Simulation summary

1. TaScGe [I4/mmm]: r²SCAN calculated band gap with SOC 0.00 eV
2. Ru₅FeZr₆ [Immm]: r²SCAN second-order elastic constant C11 282 GPa, second-order elastic constant C12 106 GPa, second-order elastic constant C13 156 GPa, second-order elastic constant C22 343 GPa, second-order elastic constant C23 104 GPa, second-order elastic constant C33 282 GPa
3. BaTiCN₂F₄ [C2/m]: r²SCANh ε∞ 4.01, min. optical phonon freq. (Γ point) -39 cm^-1, highest Γ-point phonon frequency including LO–TO splitting 2267 cm^-1
4. KRbO₆ [C2/m]: MACE-MPA-0 (machine-learned potential) (remark: doubtful: it relaxed to a cell whose proportions differ from the given one's by over 8%; without LO-TO splitting) ω_max(Γ) 1259 cm^-1
5. K2NiF5 [P4/mmm]: r²SCAN+U Vzz(K) 2.24 ×10²¹ V/m², (Vxx − Vyy)/Vzz at the K site 0.20, magnitude of e²qQ/h at the K site 3.26 MHz, highest nuclear quadrupole resonance frequency of potassium 1.64 MHz, Vzz(Ni) -10.7 ×10²¹ V/m², (Vxx − Vyy)/Vzz at the Ni site 0.00
6. orthorhombic nickel monogermanide, +0.75% shear strain between [010] and [100]: GGA-PBEsol D(E) averaged from about 0.2 eV below to about 0.2 eV above EF 0.300 states/eV per atom, strain-induced change in total energy 0.279 meV per atom, σ_shear 0.897 GPa
7. triclinic disilver dimolybdate: r²SCAN+SOC undoped Seebeck coefficient at 900 K -342 uV/K
8. Sr3MoN4 [Pbca], (021) surface: r²SCAN specific surface energy 0.76 J/m²
9. BaBePO₄F [Cc], at 300 K: r²SCAN 50% thermal conductivity accumulation frequency 58 cm^-1, 90% thermal conductivity accumulation frequency 475 cm^-1
10. Al₄NP₂As [Pm]: GGA-PBEsol bulk elastic modulus 95 GPa
11. Y2Zn15Ga2 [R-3m]: r²SCAN heat of formation -0.28 eV atom⁻¹
12. ScAgTeS [I2₁2₁2₁]: DFT-LDA atomic volume 26.7 Å³ per atom
13. CdCa₂SO₆ [R3̄]: r²SCAN (remark: without LO-TO splitting) ω_max(Γ) 764 cm^-1
14. USiSe [I4/mmm]: r²SCAN D(E) averaged from about 0.4 eV below to about 0.4 eV above EF 0.947 states/eV per atom, spin polarization near EF 69.94 %, largest local spin magnetic moment μ_spin 2.004 μB
15. NiCu₃ [P6₃/mmc]: MACE-MPA-0 (machine-learned potential) atomic volume 11.7 Å³ per atom
16. SnBeF₄ [P2₁/m]: r²SCAN+rVV10 hole band mass in a direction inclined at 5° to [001] 1.2 mₑ, hole mass along the b-axis 4.8 mₑ, hole eff. mass (5° from bc-plane normal) 19 mₑ